crystal	space group	theory	result
WFe2P12	Pbcn	DFT-r2SCAN	elastic constant (C44) 118 GPa; elastic constant (C55) 133 GPa; elastic constant (C66) 137 GPa
W3Mo	Cmcm	DFT-r2SCAN	elastic constant (C44) 173 GPa; elastic constant (C55) 139 GPa; elastic constant (C66) 140 GPa
NiV2S6	C2/m	r2SCAN+rVV10	elastic constant (C44) 29.0 GPa; elastic constant (C55) 17.1 GPa; elastic constant (C66) 12.2 GPa; elastic constant (C15) 4.1 GPa; elastic constant (C25) 2.8 GPa; elastic constant (C35) 18.9 GPa
Y6P2Se3S	C2/m	DFT-r2SCAN	elastic constant (C46) -10.1 GPa
Al<sub>6</sub>CaPt<sub>4</sub>	P-6m2	DFT-r2SCAN	elastic constant (C11) 198 GPa; elastic constant (C12) 116 GPa; elastic constant (C13) 120 GPa; elastic constant (C33) 185 GPa; elastic constant (C44) 56.5 GPa
Zn8Ga2Al	C2/m	DFT-r2SCAN	elastic constant (C11) 79.1 GPa; elastic constant (C12) 47.8 GPa; elastic constant (C13) 63.7 GPa; elastic constant (C22) 115 GPa; elastic constant (C23) 39.8 GPa; elastic constant (C33) 199 GPa
K<sub>2</sub>Pt(NO<sub>2</sub>)<sub>4</sub>Br<sub>2</sub> (potassium dibromotetranitroplatinate(IV))	P2<sub>1</sub>/c	DFT-r2SCAN	elastic constant (C46) 0.4 GPa
BaAlSi5O2N7	P1	DFT-r2SCAN	elastic constant (C44) 80.6 GPa; elastic constant (C55) 94.8 GPa; elastic constant (C66) 93.0 GPa; elastic constant (C14) 10.1 GPa; elastic constant (C15) -4.2 GPa; elastic constant (C16) -2.7 GPa
Cu<sub>3</sub>Si (tricopper silicide)	Imm2	DFT-r2SCAN	elastic constant (C11) 220 GPa; elastic constant (C12) 115 GPa; elastic constant (C13) 135 GPa; elastic constant (C22) 295 GPa; elastic constant (C23) 113 GPa; elastic constant (C33) 227 GPa
Bi<sub>2</sub>Li<sub>3</sub>Y	P-3m1	DFT-r2SCAN	elastic constant (C11) 90.8 GPa; elastic constant (C12) 17.9 GPa; elastic constant (C13) 18.8 GPa; elastic constant (C33) 82.4 GPa; elastic constant (C44) 32.6 GPa; elastic constant (C14) -14.3 GPa
dehydroxylated pyrophyllite (Al2Si4O11)	P-1	r2SCAN+rVV10	elastic constant (C44) 26.9 GPa; elastic constant (C55) 12.8 GPa; elastic constant (C66) 69.3 GPa; elastic constant (C14) -3.4 GPa; elastic constant (C15) 5.9 GPa; elastic constant (C16) -4.0 GPa
Ru2GeAs	Pmc21	DFT-r2SCAN	elastic constant (C11) 278 GPa; elastic constant (C12) 114 GPa; elastic constant (C13) 135 GPa; elastic constant (C22) 348 GPa; elastic constant (C23) 176 GPa; elastic constant (C33) 367 GPa
MnV3Sb2(PO4)6	P1	r2SCAN+U	elastic constant (C44) 27.7 GPa; elastic constant (C55) 27.1 GPa; elastic constant (C66) 46.0 GPa; elastic constant (C14) 1.2 GPa; elastic constant (C15) 4.3 GPa; elastic constant (C16) -2.0 GPa
AgF<sub>5</sub>Ge	C2/c	DFT-r2SCAN	elastic constant (C11) 74.8 GPa; elastic constant (C12) 20.1 GPa; elastic constant (C13) 53.5 GPa; elastic constant (C22) 37.4 GPa; elastic constant (C23) 24.9 GPa; elastic constant (C33) 79.6 GPa
Sn4S5	I4/m	r2SCAN+rVV10	elastic constant (C11) 98.0 GPa; elastic constant (C12) 32.1 GPa; elastic constant (C13) 27.9 GPa; elastic constant (C33) 118 GPa; elastic constant (C44) 14.2 GPa; elastic constant (C66) 23.6 GPa
HfIn<sub>4</sub>Mg<sub>2</sub>	Cmmm	DFT-r2SCAN	elastic constant (C44) 35.2 GPa; elastic constant (C55) 35.3 GPa; elastic constant (C66) 39.3 GPa
Y3MgAgAu2Al2	Amm2	DFT-r2SCAN	elastic constant (C44) 38.1 GPa; elastic constant (C55) 56.2 GPa; elastic constant (C66) 60.8 GPa
Tutton salt Tl<sub>2</sub>Zn(SeO<sub>4</sub>)<sub>2</sub>·6H<sub>2</sub>O	-	DFT-r2SCAN	elastic constant (C11) 36.4 GPa; elastic constant (C12) 19.9 GPa; elastic constant (C13) 23.5 GPa; elastic constant (C22) 44.6 GPa; elastic constant (C23) 16.8 GPa; elastic constant (C33) 46.0 GPa
AsS<sub>3</sub>Sc<sub>6</sub>	P2<sub>1</sub>/m	DFT-r2SCAN	elastic constant (C46) 7.0 GPa
BLi<sub>2</sub>NaO<sub>8</sub>P<sub>2</sub>	P-1	DFT-r2SCAN	elastic constant (C44) 43.8 GPa; elastic constant (C55) 37.5 GPa; elastic constant (C66) 47.0 GPa; elastic constant (C14) -9.7 GPa; elastic constant (C15) -2.4 GPa; elastic constant (C16) 0.4 GPa
Y4Se7S	P1	DFT-r2SCAN	elastic constant (C45) -0.6 GPa; elastic constant (C46) 0.1 GPa; elastic constant (C56) 1.3 GPa
Bi<sub>6</sub>GeTe<sub>10</sub>	R-3m	r2SCAN+rVV10	elastic constant (C11) 73.5 GPa; elastic constant (C12) 18.4 GPa; elastic constant (C13) 19.2 GPa; elastic constant (C33) 34.9 GPa; elastic constant (C44) 21.3 GPa; elastic constant (C14) -10.8 GPa
Al<sub>8</sub>Pd<sub>2</sub>Zn	C2/m	DFT-r2SCAN	elastic constant (C46) -8.5 GPa
Zr3PbO	Cmcm	DFT-r2SCAN	elastic constant (C11) 166 GPa; elastic constant (C12) 113 GPa; elastic constant (C13) 128 GPa; elastic constant (C22) 174 GPa; elastic constant (C23) 101 GPa; elastic constant (C33) 208 GPa